Computed values

CaTi2O4 (Cmcm), neutral Ca vacancy, Ca-rich / r2SCAN+U / change in total magnetic moment 0.0 μ_B